Computed values

crystal, symmetry, system, theory, result
CoScTe, F-43m, at 300 K, r²SCAN, lattice thermal conductivity 15 W m-1 K-1; monoisotopic lattice thermal conductivity 16 W m-1 K-1; lattice thermal conductivity at a grain size of 100 nm 9.8 W m-1 K-1; thermal diffusivity due to phonons 7.1 mm²/s; volumetric heat capacity at constant volume 2.12 MJ/(m³ K); heat-capacity-weighted anharmonic linewidth (% of frequency) 0.44
BeZnGe2As4, I-4, Fe on Zn's site, r2SCAN with HSE06 band edges, unpaired electron number in the q = +1 state 5; unpaired electron number in the q = 0 state 4; unpaired electron number in the q = -1 state 3